1. Zr₈Ga₄CN₃ (P3̄m1): HSEsol DOS within ~0.4 eV of E_F 0.278 states/eV per atom